{"compound": "BaSb2Xe5F22", "space_group": "Fmmm", "system": "holes in the valence band", "method": "HSE06 + spin-orbit coupling", "remark": "The holes are so heavy that they may hop rather than move in bands, which the calculation assumes", "S at carrier concentration 1e+18 cm⁻³ and T = 900 K [μV K⁻¹]": 717, "S at carrier concentration 1e+19 cm⁻³ and T = 900 K [μV K⁻¹]": 518, "S at carrier concentration 1e+20 cm⁻³ and T = 900 K [μV K⁻¹]": 318, "S at carrier concentration 1e+21 cm⁻³ and T = 900 K [μV K⁻¹]": 106}
{"compound": "body-centered cubic Ag3PO4", "system": "holes in the valence band", "method": "r2SCAN + spin-orbit coupling", "remark": "The undoped crystal's own electrons and holes change the coefficient by 10 μV/K or more up to 10¹⁸ per cm³ at 600 K and up to 10²⁰ at 900 K, and the second set's often at heavier doping and lower temperature too. Those values, of which some even have their sign reversed, hang on the gap, and on giving electrons and holes the same relaxation time. r2SCAN usually makes a gap too narrow. HSE06 gives these bands a gap of 1.76 eV", "S at carrier concentration 1e+18 cm⁻³ and T = 900 K [μV K⁻¹]": -212, "S at carrier concentration 1e+19 cm⁻³ and T = 900 K [μV K⁻¹]": 69, "S at carrier concentration 1e+20 cm⁻³ and T = 900 K [μV K⁻¹]": 386, "S at carrier concentration 1e+21 cm⁻³ and T = 900 K [μV K⁻¹]": 206}